Simulation summary

[PET-OMat-S+D3(BJ) (machine-learned potential)] LuAgS2 (space group C2): unit cell volume (Z = 2) = 164.6 Å³
[r2SCAN+rVV10] SrYbI₂F₂ (space group P4mm, tetragonal): unit cell volume (Z = 1) = 150.9 Å³, volume per atom = 25.15 Å³
[PBEsol] cubic barium stannate: unit cell volume (5 atoms) = 71.67 Å³, volume per atom = 14.33 Å³
[r2SCAN+U] Ag₂Cu₂F₅ (space group Imma, orthorhombic): unit cell volume (36 atoms) = 459.0 Å³, volume per atom = 12.75 Å³
[r2SCAN] Ni₅CuIn₂ (space group Pbam, orthorhombic): unit cell volume (Z = 2) = 204.3 Å³, volume per atom = 12.77 Å³
[r2SCAN+SOC] TiIrAgCu (space group F4̄3m, cubic): unit cell volume (Z = 4) = 233.2 Å³, volume per atom = 14.58 Å³
[r2SCAN+rVV10] AgPuBr₆ (space group C2/m, monoclinic): unit cell volume (16 atoms) = 496.6 Å³
[r2SCAN] Sr6Te5Se (space group C2/m): unit cell volume (24 atoms) = 878.5 Å³
[PET-MAD-S 1.6 (machine-learned potential)] MgPd₅ (space group Cmmm, orthorhombic): unit cell volume = 180.2 Å³, number of atoms in the cell = 12, volume per atom = 15.02 Å³
[r2SCAN] Lu₃ScC₂F₄ (space group Cm, monoclinic) (remark: doubtful: two programs disagree under PBEsol): unit cell volume = 296.0 Å³, number of formula units Z = 2
[CHGNet 0.3.0 (machine-learned potential)] ThB₁₂ (thorium dodecaboride) (space group Fm3̄m, cubic): unit cell volume (Z = 4) = 438.4 Å³, volume per atom = 8.431 Å³
[PBEsol] cubic perovskite lanthanum ferrite (remark: doubtful): unit cell volume (5 atoms) = 54.97 Å³
[r2SCAN] NaCoPt2O6 (space group R3): unit cell volume (hexagonal axes, Z = 3) = 396.6 Å³
[PET-OMat-S (machine-learned potential)] LiAl₂ (space group Fm3̄m, cubic): unit cell volume = 211.5 Å³, number of atoms in the cell = 12
[MACE-MPA-0+D3(BJ) (machine-learned potential)] Na₄Zn₂SnGeO₈ (space group P1̄, triclinic): unit cell volume (16 atoms) = 177.3 Å³
[GAM] LaCu₃ (space group R3̄m, rhombohedral): unit cell volume (hexagonal axes) = 241.2 Å³, number of atoms in the cell = 12, volume per atom = 20.10 Å³